First-principles data

Within r2SCAN+rVV10, Ra2NCl (R-3m) is found to have a closest Ra–N contact distance of 2.86 angstrom and a closest Ra–Cl contact distance of 3.41 angstrom. Within r2SCAN+rVV10, NbH10C4OS2Cl3 (P1) is found to have a closest H–C contact distance of 1.09 angstrom, a closest Nb–O contact distance of 1.71 angstrom, a closest C–S contact distance of 1.80 angstrom and a closest Nb–Cl contact distance of 2.35 angstrom. A cerium vacancy (V_Ce) in cerium(IV) silicate (I41/amd) was studied in r2SCAN with HSE06 band edges, where its transition level (0/-2) above Ev equals 1.20 eV, its transition level (0/-2) below Ec equals 1.97 eV, its transition level (-2/-4) above Ev equals 1.38 eV and its transition level (-2/-4) below Ec equals 1.80 eV. A (11-20) thin film of Y2PtAs2 (slab thickness of about 8 Å, indexed in the ordered cell, Pt atoms nearest the surface replaced with Pd) was studied in HISS, where its computed minimum direct band gap equals 0.580 eV. Within PBEsol, Sc2InAlN4 (C2/m) (uniaxial [100] strain of -2.4%) is found to have a softest optical mode frequency at q = 0 (negative if unstable) of 161.3 cm⁻¹. Within r2SCAN, europium(II) tetraborate (Pmn21) is found to have a ∂Eg/∂p of 1.6 meV/GPa, a computed band gap volume deformation potential of -0.26 eV, a computed hydrostatic deformation potential of the lowest direct gap (dE/d ln V) of -0.26 eV, a logarithmic volume derivative of the magnetic moment of 0.01 and a K of 163 GPa. Within PBEsol+DMFT, Ti2Cu3 (Cmcm) (shear strain of +1.5% between the [001] and [100] directions) is found to have a maximum dynamically screened moment of a d shell in the paramagnetic state of 0.427 μ_B, a maximum instantaneous local moment of a d shell of 1.715 μ_B and a quasi-particle mass in units of the bare band mass of 1.396. Within r2SCAN+rVV10, Ta2O5-GeO2-TiO2 glass (molar ratio 35.1:35.1:29.7) (remark: a learned potential made the glass; this method failed its lab check; its conductivities tend to be low) is found to have a thermal conductivity (Allen-Feldman, 300 K) of 0.697 W/m·K and an α(300 K) of 0.312 mm²/s. The (001) surface plane of BaAg (Pnma) (Ba-terminated, with Ag beneath) was studied in r2SCAN, where its surface energy γ equals 0.49 J/m². UMoB4 (Cmmm) was studied in r2SCAN (remark: doubtful), where its net magnetization equals 0.29 Bohr magnetons per atom. Within PET-OMat-S+D3(BJ) (machine-learned potential), B7NSb6 (R3) is found to have a softest optical mode frequency at q = 0 (negative if unstable) of 127.3 cm⁻¹. Sr2NiB10 (Pbam) was studied in r2SCAN, where its Vzz at the Sr nucleus equals 3.21 ×10²¹ V/m², its EFG asymmetry parameter η at the Sr site equals 0.50, its size of the Sr NMR quadrupolar coupling CQ equals 23.7 MHz, its frequency of the uppermost Sr NQR line equals 3.86 MHz, its Vzz at the Ni nucleus equals 7.93 ×10²¹ V/m² and its EFG asymmetry parameter η at the Ni site equals 0.33.